Computed values

1. Li2PrGaS4 in I-42m, carriers: electrons: a thermal average over PBEsol's bands (fitted to HSE06's) m*_cond (electrons, HSE06 bands) 0.992 m0